- lead tungstate (101) covered by silver (001): r2SCAN+rVV10 with HSE06 band edges electron barrier 1.70 eV
- polar orthorhombic hafnia-type hafnium oxide (110) covered by platinum (111): r2SCAN+rVV10 with HSE06 band edges electron barrier 3.49 eV [experimental value: Pt on HfO2: Schottky barrier for electrons = 3.3 eV (film, from band gap minus valence band offset, XPS)]
- tetragonal Ti3Ge (100) on trigonal silica (10-10): r2SCAN+rVV10 with HSE06 band edges (remark: this method failed a lab check: a barrier's change between two metals on one substrate) electron barrier 2.32 eV, hole barrier 5.54 eV
- indium on top of In2AsP (001): r2SCAN with HSE06 band edges (remark: this method failed a lab check: a barrier's change between two contacts on one III–V crystal; this method failed a lab check: a barrier's change between two nitrides or other such compounds on Si or Ge) electron barrier 0.0939 eV, hole barrier 0.657 eV
- ditantalum silicide on top of silicon (100): r2SCAN with HSE06 band edges (remark: this method failed its lab check) electron barrier 0.32 eV, hole barrier 0.80 eV
- rutile-type germanium dioxide (101) covered by palladium (001): r2SCAN+rVV10 with HSE06 band edges electron barrier 1.05 eV
- gallium nitride covered by Hf0.7Al0.3O1.85: r2SCAN with hybrid band edges (remark: a learned potential made the glass; this method failed a lab check: barrier for electrons) electron barrier 2.259 eV
- iridium monosilicide on top of indium arsenide (100): r2SCAN with HSE06 band edges (remark: this method failed a lab check: a barrier's change between two contacts on one III–V crystal; this method failed a lab check: a barrier's change between two nitrides or other such compounds on Si or Ge) electron barrier -0.72 eV, hole barrier 0.97 eV
- fcc gold (111) on trigonal barium zincate (0001): r2SCAN+rVV10 with HSE06 band edges (remark: this method failed a lab check: a barrier's change between two metals on one substrate) electron barrier 2.40 eV, hole barrier 1.58 eV
- Fm-3m Ag(100) on Fm-3m Li2S(111): r2SCAN+rVV10 with HSE06 band edges (remark: this method failed a lab check: a barrier's change between two metals on one substrate) electron barrier 1.92 eV, hole barrier 2.40 eV
- lithium carbonate (001) covered by copper (111): r2SCAN+rVV10 with HSE06 band edges electron barrier 4.10 eV
- bcc lithium (100) on rhombohedral iron borate (10-14): r2SCAN+rVV10 with HSE06 band edges (remark: this method failed a lab check: a barrier's change between two metals on one substrate) electron barrier 0.97 eV, hole barrier 2.76 eV
- chromium monoboride on top of O-terminated diamond (111): r2SCAN with HSE06 band edges (remark: this method failed its lab check) electron barrier 2.86 eV, hole barrier 2.44 eV
- NbAu2 on top of 3C-SiC (100): r2SCAN with HSE06 band edges (remark: this method failed its lab check) electron barrier 0.78 eV, hole barrier 1.44 eV
- rhombohedral HgIn (10-14) on h-YInO3 (11-20): r2SCAN+rVV10 with HSE06 band edges (remark: this method failed a lab check: a barrier's change between two metals on one substrate) electron barrier 0.33 eV, hole barrier 3.24 eV
- cubic tantalum nitride (100) on trirutile magnesium tantalate (100): r2SCAN+rVV10 with HSE06 band edges (remark: this method failed a lab check: a barrier's change between two metals on one substrate) electron barrier 0.33 eV, hole barrier 4.12 eV